Simulation summary

1. AgCs<sub>2</sub>NbS<sub>4</sub> (space group Fddd, No. 70): HSE06, with r²SCAN's spin-orbit correction theoretical bandgap of the PV cell absorber 3.17 eV